{"compound": "ordered AgAlSe0.5S1.5", "space_group": "C2, #5", "method": "DFT (r2SCAN)", "elastic constant (C11) [GPa]": 91.4, "elastic constant (C12) [GPa]": 57.4, "elastic constant (C13) [GPa]": 50.9, "elastic constant (C22) [GPa]": 85.3, "elastic constant (C23) [GPa]": 58.0, "elastic constant (C33) [GPa]": 94.5}
{"compound": "TiVO3", "space_group": "R3c, #161", "method": "r²SCAN+U", "elastic constant (C11) [GPa]": 305, "elastic constant (C12) [GPa]": 138, "elastic constant (C13) [GPa]": 145, "elastic constant (C33) [GPa]": 289, "elastic constant (C44) [GPa]": 87.1, "elastic constant (C14) [GPa]": -4.0}